Computed values

We ran r2SCAN+rVV10 on K2RbGeSe3 [C2/m] and found that its E(VB) − E(VB−1) is 0.05 eV.
We ran r2SCAN+rVV10 with HSE06 band edges on a Nb-on-W substitution (Nb_W) in ordered W0.5Mo0.5S2 [P-6m2] (at the chemical potential limit most favorable to the defect) and found that its E_form (E_F at midgap) is -0.24 eV.
When AuK3Se2 [R-3c] (evaluated at temperature T = 300 K) is calculated with r2SCAN+rVV10, the 50% thermal conductivity accumulation frequency is 24 cm^-1 and the 90% thermal conductivity accumulation frequency is 66 cm^-1.
When AlSe (aluminum monoselenide) [P-6m2] is calculated with r2SCAN+rVV10, the stiffness coefficient c11 is 100 GPa, the stiffness coefficient c12 is 27.8 GPa, the stiffness coefficient c13 is 9.4 GPa, the stiffness coefficient c33 is 32.1 GPa and the stiffness coefficient c44 is 8.2 GPa.